First-principles data

| Formula | Space group | Case | Method | Remark | Result |
|---|---|---|---|---|---|
| CuAu-type CuInTe2 | - | hole-type charge carriers | r2SCAN+SOC | The undoped crystal's own electrons and holes change the coefficient by 10 μV/K or more up to 10¹⁸ per cm³ at 300 K, up to 10¹⁹ at 600 K and up to 10²⁰ at 900 K, and the second set's often at heavier doping and lower temperature too. Those values, of which some even have their sign reversed, hang on the gap, and on giving electrons and holes the same relaxation time. r2SCAN usually makes a gap too narrow. HSE06 gives these bands a gap of 0.63 eV | S (900 K, doping 1e+18 cm⁻³) -107 μV/K; S (900 K, doping 1e+19 cm⁻³) -5 μV/K; S (900 K, doping 1e+20 cm⁻³) 208 μV/K; S (900 K, doping 1e+21 cm⁻³) 101 μV/K |
| Ca2NCl | R-3m | electrons | r2SCAN+SOC | - | S (900 K, doping 1e+18 cm⁻³) -682 μV/K; S (900 K, doping 1e+19 cm⁻³) -484 μV/K; S (900 K, doping 1e+20 cm⁻³) -289 μV/K; S (900 K, doping 1e+21 cm⁻³) -117 μV/K |
| NdPdBi | F-43m | electrons | r2SCAN+SOC | The undoped crystal's own electrons and holes change the coefficient by 10 μV/K or more up to 10¹⁹ per cm³ at 300 K, up to 10²⁰ at 600 K and up to 10²⁰ at 900 K, and the second set's often at heavier doping and lower temperature too. Those values hang on the gap, and on giving electrons and holes the same relaxation time. In the DFT code and without spin-orbit coupling, HSE06 gives these bands a gap of 0.35 eV | S (900 K, doping 1e+18 cm⁻³) -24 μV/K; S (900 K, doping 1e+19 cm⁻³) -42 μV/K; S (900 K, doping 1e+20 cm⁻³) -174 μV/K; S (900 K, doping 1e+21 cm⁻³) -126 μV/K |
| CaB2O4 | Pbcn | CB electrons | r2SCAN+SOC | - | S (900 K, doping 1e+18 cm⁻³) -558 μV/K; S (900 K, doping 1e+19 cm⁻³) -361 μV/K; S (900 K, doping 1e+20 cm⁻³) -176 μV/K |